With r2SCAN+rVV10, we obtain for CaSn₂N₂ [P3̄m1, No. 164] an εs of 18.